First-principles data

| Crystal | Space group | Case | Method | Remark | Result |
|---|---|---|---|---|---|
| ZrNbAu2Ge4 | P4mm | - | r2SCAN meta-GGA | - | formation energy -0.28 eV per atom |
| CaWO4 | I41/a | holes | HSE06 + SOC | - | highest power factor over relaxation time (300 K) 18 ×10¹⁰ W/(m K² s); highest power factor over relaxation time (600 K) 30 ×10¹⁰ W/(m K² s); highest power factor over relaxation time (900 K) 33 ×10¹⁰ W/(m K² s) |
| tetragonal PdSe | P4$_2$/mbc, no. 135 | - | HSE06 hybrid DFT | - | theoretical least direct gap 1.02 eV |
| monoclinic NaInSn$_2$F$_8$ | P2/m, no. 10 | - | r2SCAN+rVV10 | - | formation energy -2.62 eV per atom |
| tetragonal HfNb$_2$Si$_2$(1 0 1) slab | P4/mbm, no. 127 | 10.8 Å film | r2SCAN+SOC | doubtful: it includes the strain energy of another functional's geometry | surface energy 2.72 J/m² |
| tetragonal Ti$_2$TaO$_6$ | P4$_2$nm, no. 102 | - | r2SCAN+U | - | bulk modulus 229 GPa |
| amorphous SiO2/largely crystalline HfO2 with an oxide layer of 75% Zr and 25% Hg | - | - | r2SCAN meta-GGA | a learned potential made the glass | threshold shift -0.465 V; added thickness 2.639 Å; energy per cation from its crystalline oxide 0.299 eV |
| SrTiO$_3$(110) [Pm$\bar{3}$m]/BiAlO$_3$(11$\bar{2}$0) [R3c] | - | - | r2SCAN+rVV10 with HSE06 band edges | - | valence offset (film less substrate) -0.0648 eV |
| cubic Mg$_3$NiO$_4$ | Pm$\bar{3}$m, no. 221 | double counting: following, kelvin: 600 | r2SCAN+DMFT at 600 K, paramagnetic | - | paramagnet's gap by DMFT 5.4 eV; paramagnet's largest lasting local moment along one axis by DMFT 1.87 μB; largest instantaneous local moment along one axis by DMFT 1.90 μB |
| monoclinic La$_8$AgGa$_2$ | C2/m, no. 12 | - | r2SCAN meta-GGA | - | unscreened plasma energy of free electrons 2.22 eV; least unscreened plasma energy over polarisations 1.84 eV; lowest plasmon 10.79 eV; plasmonic quality −ε1/ε2 at 633 nm 0.40; sunlight absorbed by an opaque piece 34 %; daylight through a 10 nm film 21 % |
| trigonal AgZn$_3$ScSe$_5$ | P3m1, no. 156 | - | r2SCAN+rVV10 | - | energy above competing phases 21 meV/atom |
| orthorhombic RuC$_4$O$_4$ | Ibam, no. 72 | lithium replacing ruthenium | the study of a defect (r2SCAN+rVV10, against HSE06's band edges, with one trapped carrier's self-interaction removed) | - | defect's formation energy in mid-gap, under the growth that favours it 5.26 eV |